Simulation summary

Crystal  Symmetry  System  Theory  Surface electron affinity χ [eV]
C2H10CdCl4N2  #14  (010) surface plane, HCl termination above H, from the bulk band edges  r2SCAN+rVV10  3.06